Calculated properties

Compound  Symmetry  Case  Method  Remark  Reciprocal of the direction-averaged inverse hole effective mass [m0]
HgAs$_2$  Pna2$_1$, orthorhombic  on the lattice of ZnAs2  TASK  doubtful  0.331